{"compound": "Pt4Au2Si7", "space_group": "#12", "method": "r2SCAN", "electrons per atom (filled shells, Pt 5d)": 8.9, "band centre from the Fermi level (filled shells, Pt 5d) [eV]": -5.27, "electrons per atom (filled shells, Au 5d)": 9.6, "band centre from the Fermi level (filled shells, Au 5d) [eV]": -5.08, "electrons per atom (filled shells, Si 3p)": 2.7, "band centre from the Fermi level (filled shells, Si 3p) [eV]": -4.79}
{"compound": "PtCuAu", "space_group": "#63", "method": "r2SCAN", "field gradient Vzz (Cu) [×10²¹ V/m²]": -0.60, "field gradient's asymmetry (Cu)": 0.69, "quadrupole coupling size (Cu) [MHz]": 3.22, "highest NQR line (Cu) [MHz]": 1.73}
{"compound": "CrRh12Zn3", "space_group": "#123", "method": "r2SCAN", "mean Bader basin volume (Cr) [Å³]": 9.4, "mean Bader basin volume (Rh) [Å³]": 14.8, "mean Bader basin volume (Zn) [Å³]": 10.2}
{"compound": "zirconium carbide (ZrC)", "space_group": "#191", "method": "HSE06", "formation energy [eV per atom]": -0.16, "experiment": "ZrC (Fm-3m): formation enthalpy -45 kcal/mol, or -0.976 eV/atom (298 K)"}
{"compound": "Ca2TaVO6", "space_group": "#2", "method": "r²SCAN+U", "bulk modulus [GPa]": 176}
{"compound": "RbNaCeS3", "space_group": "P21/m", "method": "r²SCAN+rVV10 shifted to the HSE06 gap", "computed onset above band gap [eV]": 0.24, "onset of direct absorption at 10 per μm [eV]": 2.63, "direct absorption at 589 nm [per μm]": 0.00, "efficiency of an ideal solar cell 0.5 μm thick by direct absorption [%]": 13.1}
{"compound": "bilayer CoSb2O3Br2", "method": "r²SCAN+rVV10", "remark": "this method failed a lab check: normal stiffness", "normal stiffness [GPa/nm]": 41.3}
{"compound": "VNi3Pt6", "space_group": "#11", "method": "r2SCAN", "sizes of spin moments (with spin-orbit coupling, V) [μB]": 1.28, "net spin moment (with spin-orbit coupling) [μB per formula unit]": 2.44}